YPS4 (#14) was studied in r2SCAN+rVV10, where its in-plane electron effective mass equals 1.2 m₀, its DOS effective mass m_d* of the conduction band equals 1.4 m₀, its effective density of states at the conduction band edge at 300 K equals 4.1e+19 per cm³, its energy difference between the first and second conduction bands equals 0.15 eV, its effective hole mass equals 1.7 m₀ and its in-plane hole effective mass equals 1.2 m₀. Within r2SCAN + SOC, electrons in BaB2O4 (R-3c) is found to have a Seebeck coefficient S at T = 900 K and doping concentration 1e+18 cm⁻³ of -572 μV/K, a Seebeck coefficient S at T = 900 K and doping concentration 1e+19 cm⁻³ of -375 μV/K, a Seebeck coefficient S at T = 900 K and doping concentration 1e+20 cm⁻³ of -185 μV/K and a Seebeck coefficient S at T = 900 K and doping concentration 1e+21 cm⁻³ of -48 μV/K. Within r2SCAN+rVV10, the MgCO3(10−14)/La(111) interface (remark: this method failed its lab check) is found to have an ideal work of separation of 0.64 J/m^2, a W_adh (upper limit 2 × metal surface energy) of 0.64 J/m^2 and a wetting angle θ of 104 °. Within LDA, Ag3SbO4 (P-43n) is found to have a mean atomic volume of 14 Å³ per atom. Y4Hf3Si3O18 (#8) (on the lattice of Y4Hf3Ti3O18) was studied in HSE06 (remark: doubtful), where its orientationally averaged effective hole mass (harmonic average) equals 2.013 m₀. Within r2SCAN, NbGaAl2 intermetallic (#119) (remark: metallic, and in good metals electrons carry most of the heat) is found to have a bulk-to-shear modulus ratio of 1.24, a v_l of 7.02 km s⁻¹, a speed of sound (transverse waves) of 4.38 km s⁻¹, a Debye sound velocity v_D of 4.82 km s⁻¹, a Θ_D of 575 K and a minimum lattice contribution to the thermal conductivity of 1.4 W m-1 K-1. Ti6IrSe2 (P-62m) was studied in r2SCAN, where its CIELAB lightness L* equals 81, its colour parameter a* equals 2, its CIELAB b* equals 6 and its CIELAB chroma C* equals 7. Within HSE06, the potassium mercury antimonide K4HgSb2 (#166) is found to have a calculated min. direct gap of 1.55 eV, a calculated band gap including spin-orbit coupling of 1.38 eV and a calculated min. direct gap (incl. SOC) of 1.38 eV. Within evGW0@r2SCAN, Na3In3SeS5 (P31m) (at 0.5 GPa) is found to have a calculated lowest direct band-gap energy E_dir of 3.289 eV. Within r2SCAN, TaNbRuPt (Pmmm) is found to have a V_zz(Nb) of -0.31 ×10²¹ V/m², an unsigned quadrupole coupling constant (QCC) of Nb of 2.41 MHz, a highest nuclear quadrupole resonance frequency of niobium of 0.402 MHz and an asymmetry parameter of the electric field gradient at Ru of 0.50. Within SOGGA11, Ga3Al2P4As (R3m) is found to have a mean atomic volume of 21 Å³ per atom. Ba2SrMg3 (P4/mmm) was studied in r2SCAN, where its PDOS(E_F) of barium 5d orbitals per eV per atom of Ba equals 1.03 and its PDOS(E_F) of strontium 4d orbitals per eV per atom of Sr equals 0.92. Within r2SCAN + SOC, monoclinic Cr3Se4 is found to have a MAE density of 0.10 MJ/m³, a magnetic hardness parameter κ of 0.43, an upper bound on (BH)_max of 129 kJ/m³ and a spin magnetization μ₀M of 0.83 T. Rb2NiMnCl6 (R-3m) was studied in r2SCAN+U+rVV10, where its μ_0M equals 0.14 T. Within HSE06, Hf migration by the interstitial mechanism in SiC (4H, charge 0) (remark: The lowest form's or the saddle's largest moves, in the smaller cell and then in HSE06, add up to over 0.8 Å, so HSE06's value is less sure; this method missed its lab check) is found to have an activation energy for migration in the (0 0 1) plane of 1.96 eV. Within r2SCAN+rVV10, the cesium rubidium gold oxide CsRb2AuO (#123) is found to have a plasma frequency ω_p of 0.57 eV, an RMS Fermi velocity of 1.85 ×10⁵ m/s, a ρλ of 338 ×10⁻¹⁶ Ω m², a lowest free-carrier plasma energy of 0.44 eV, a largest principal plasma frequency of 0.75 eV and a resistivity scaling figure of merit ρλ for the best axis of 180 ×10⁻¹⁶ Ω m². Within r2SCAN, the Pt–S exchange defect in cooperite (PtS) (charge: 0) is found to have a site-exchange energy for two neighboring atoms of 4.10 eV. Rh2PtSn (P4/mmm) was studied in PET-OMat-S (machine-learned potential), where its lowest Γ-point phonon frequency excluding acoustic modes (imaginary reported as negative) equals 108.3 1/cm. Within r2SCAN+U, the strontium cobalt tantalum oxide Sr4CoTaO8 (#65) (at 600 K) is found to have a median mean free path of heat carriers of 20 nm, a median velocity of the phonons responsible for heat conduction of 3.2 km s⁻¹ and a median lifetime of heat-carrying phonons of 6.5 ps. Ba8Rh3Ag intermetallic (#166) was studied in r2SCAN+rVV10, where its number of electrons outside the atoms per formula unit equals 0.16. the rubidium zirconium bromide Rb2ZrBr8 (#12) was studied in HSE06, where its calculated min. direct gap equals 2.97 eV and its calculated band gap including spin-orbit coupling equals 2.90 eV. La2Pt4ZnSi3 (P-4m2) was studied in r2SCAN, where its absorptive part of the interband relative permittivity at 0.5 eV equals 67, its absorptive part of the interband relative permittivity at 0.75 eV equals 47, its absorptive part of the interband relative permittivity at 1 eV equals 27, its absorptive part of the interband relative permittivity at 1.25 eV equals 19, its absorptive part of the interband relative permittivity at 1.5 eV equals 19 and its absorptive part of the interband relative permittivity at 2 eV equals 12. A dilute Cu solute in HfRhGa (P-62m) was studied in r2SCAN (remark: it replaces Rh; with a chemical potential of -1.41 eV for the replaced atom), where its solution energy E_sol (elemental solute reference) equals -0.36 eV. Within r2SCAN+rVV10, the sodium gallium plutonium bromide Na2GaPuBr6 (#146) is found to have an energy above the convex hull of 70 meV per atom, a cohesive energy (E_coh) of 3.35 eV atom⁻¹, a mass density of 4.38 g cm⁻³ and a heat of formation with spin-orbit effects included of -1.546 eV atom⁻¹.